Simulation summary

We ran DFT-r2SCAN on Pb2SiS4 [P2_1/c] and found that its splitting of the top two valence bands is 0.00 eV.
When Zr6CoRh [I4/mmm] is calculated with DFT-r2SCAN, the maximum ρλ over the transport axes is 22.4 ×10⁻¹⁶ Ω m² and the spin polarization of the current is -9 %.